Simulation summary

- triclinic CuAm2(SO4)2(TeO3)2 (P-1): r2SCAN+U theoretical least direct gap 0.69 eV, theoretical band gap with spin-orbit coupling 0.41 eV
- orthorhombic cesium plutonium niobium oxide (CsPuNbO6) (Imma): hybrid DFT (HSE06) theoretical least direct gap 2.11 eV